{"compound": "monoclinic CdHgZn2Te4", "space_group": "No. 8", "system": "uniaxial [100] strain of +2%", "method": "HSE06", "lowest q = 0 optical phonon frequency ν_opt (minus sign if imaginary) [cm-1]": 29.10}
{"compound": "AgCoO2", "space_group": "P63/mmc", "system": "interstitial Li, in the growth that favours it most", "method": "r2SCAN with HSE06 band edges", "remark": "further charges may be stable", "formation energy in the +1 charge state with the Fermi level at the valence band maximum [eV]": 0.90}
{"compound": "monoclinic Sc4CBr4Cl", "space_group": "No. 12", "method": "r2SCAN+rVV10", "E_form [eV atom⁻¹]": -1.70}
{"compound": "orthorhombic RbSrMnO4", "space_group": "No. 19", "method": "r2SCAN+U", "V/N [Å³ per atom]": 15.7}
{"compound": "trigonal SrCa2O3", "space_group": "No. 164", "system": "H interstitial (H_{i}), at the allowed chemical potentials that minimize its formation energy", "method": "r2SCAN with HSE06 band edges", "formation energy in the +1 charge state with the Fermi level at the valence band maximum [eV]": -1.23, "formation energy in the -1 charge state with the Fermi level at the valence band maximum [eV]": 5.67}
{"compound": "melt-quenched amorphous Ti0.61Ge0.22Nb0.17O2.085", "method": "r2SCAN+rVV10", "remark": "a learned potential made the glass", "vibrational specific heat (harmonic, T = 100 K) [J/g·K]": 0.223, "vibrational specific heat (harmonic, T = 150 K) [J/g·K]": 0.350, "vibrational specific heat (harmonic, T = 200 K) [J/g·K]": 0.451, "vibrational specific heat (harmonic, T = 250 K) [J/g·K]": 0.529, "vibrational specific heat (harmonic, T = 300 K) [J/g·K]": 0.587, "vibrational specific heat (harmonic, T = 400 K) [J/g·K]": 0.664}
{"compound": "V5Cr", "space_group": "Cmmm", "method": "r2SCAN + spin-orbit coupling", "orbital moment μ_L of Cr for spins parallel to the c axis [μ_B]": -0.008}
{"compound": "monoclinic Co2TeO3", "space_group": "No. 15", "method": "r2SCAN+U", "average volume of cobalt atoms by Bader partitioning [Å3]": 11.5, "average volume of tellurium atoms by Bader partitioning [Å3]": 23.7, "average volume of oxygen atoms by Bader partitioning [Å3]": 12.5}
{"compound": "tetragonal CaFeRuP2", "space_group": "No. 119", "method": "r2SCAN", "V/N [Å³ per atom]": 15.3}
{"compound": "InAl2As3", "space_group": "Cc", "system": "Al vacancy, site 4a at 0.0 0.25 0.5, in the growth that favours it most", "method": "r2SCAN+rVV10 with HSE06 band edges", "remark": "further charges may be stable", "formation energy in the +1 charge state with the Fermi level at the valence band maximum [eV]": 1.79, "formation energy in the 0 charge state with the Fermi level at the valence band maximum [eV]": 2.99, "formation energy in the -1 charge state with the Fermi level at the valence band maximum [eV]": 4.02, "formation energy in the -2 charge state with the Fermi level at the valence band maximum [eV]": 4.80, "formation energy in the -3 charge state with the Fermi level at the valence band maximum [eV]": 5.79}
{"compound": "trigonal Sr3Mn2ScO9", "space_group": "No. 164", "method": "r2SCAN+U", "main component V_zz of the EFG tensor at Mn [×10²¹ V/m²]": -0.09, "(V_xx − V_yy)/V_zz at the Mn site": 0.00, "abs(C_Q) for Mn [MHz]": 0.702, "highest Mn NQR frequency [MHz]": 0.211, "main component V_zz of the EFG tensor at Sc [×10²¹ V/m²]": -0.39, "(V_xx − V_yy)/V_zz at the Sc site": 0.00}
{"compound": "La3Ga5O12", "space_group": "Ia-3d", "method": "r2SCAN", "main component V_zz of the EFG tensor at La [×10²¹ V/m²]": -10.9, "(V_xx − V_yy)/V_zz at the La site": 0.03, "abs(C_Q) for La [MHz]": 54.3, "highest La NQR frequency [MHz]": 11.6, "main component V_zz of the EFG tensor at O [×10²¹ V/m²]": 7.44, "(V_xx − V_yy)/V_zz at the O site": 0.57}
{"compound": "monoclinic Fr2Cu2F7", "space_group": "No. 12", "method": "r2SCAN", "electron DOS effective mass [m_e]": 6.4, "N_c at 300 K [cm⁻³]": 4e+20, "energy separation to the next conduction band of the same spin [eV]": 4.87, "energy separation to the opposite-spin conduction band minimum [eV]": 0.47, "hole mass [m_e]": 6.1, "hole density-of-states effective mass [m_e]": 8.8}
{"compound": "monoclinic La6CoRu2", "space_group": "No. 14", "method": "r2SCAN", "maximum ρλ over the transport axes [×10⁻¹⁶ Ω m²]": 37.8}
{"compound": "NbNiAuZn", "space_group": "P4mm", "method": "r2SCAN", "(V_xx − V_yy)/V_zz at the Nb site": 0.00, "main component V_zz of the EFG tensor at Ni [×10²¹ V/m²]": 0.38, "(V_xx − V_yy)/V_zz at the Ni site": 0.00}
{"compound": "tetragonal CrTiZrN3", "space_group": "No. 107", "method": "LDA", "average DOS within approximately ±0.2 eV of the Fermi level [states/eV per atom]": 0.396, "spin polarization around the Fermi energy [%]": 2.08, "maximum atom-resolved spin moment [μ_B]": 2.324}
{"compound": "trigonal CdAs2O6", "space_group": "No. 162", "method": "r2SCAN", "modulus of rigidity [GPa]": 70, "Young's modulus (Y) [GPa]": 181}
{"compound": "L12 TiPt3", "method": "PET-OMat-S (machine-learned potential)", "lowest q = 0 optical phonon frequency ν_opt (minus sign if imaginary) [cm-1]": 100.9}
{"compound": "orthorhombic Rb3AuGe4", "space_group": "No. 59", "system": "P-for-Ge substitution (P_{Ge}), defect at 4f (0.55, 0.25, 0.56), synthesis conditions under which it forms most readily", "method": "r2SCAN with HSE06 band edges", "remark": "further charges may be stable", "E_form (E_F at midgap) [eV]": 0.43}
{"compound": "cubic Ba12CaAg6", "space_group": "No. 204", "method": "r2SCAN", "calculated band-gap energy [eV]": 0.00}
{"compound": "orthorhombic Ba2NbSbO6", "space_group": "No. 59", "method": "r2SCAN", "ΔE(VB1–VB2) [eV]": 0.31}
{"compound": "monoclinic SiP2O7", "system": "evaluated at temperature T = 300 K", "method": "r2SCAN", "force from third-order IFCs as % of that from second-order IFCs at classical thermal displacements": 11, "percentage contribution of four-phonon processes to the scattering of heat-carrying phonons": 9, "Wigner coherence term as a percentage of total κ_L": 9}
{"compound": "LuVO3 perovskite", "method": "r2SCAN+U", "Lu a-axis RMS displacement at 298 K [angstrom]": 0.058, "square root of the b-axis mean-square displacement of Lu at 298 K [angstrom]": 0.071, "√⟨u_c²⟩ of Lu at 298 K [angstrom]": 0.066, "V a-axis RMS displacement at 298 K [angstrom]": 0.055, "square root of the b-axis mean-square displacement of V at 298 K [angstrom]": 0.056, "√⟨u_c²⟩ of V at 298 K [angstrom]": 0.058}
{"compound": "Cs2VBr4F2", "space_group": "C2/m", "method": "r2SCAN+U+rVV10", "mean Bader charge on cesium atoms [e]": 0.87, "mean Bader charge on vanadium atoms [e]": 2.04, "mean Bader charge on bromine atoms [e]": -0.61, "mean Bader charge on fluorine atoms [e]": -0.66}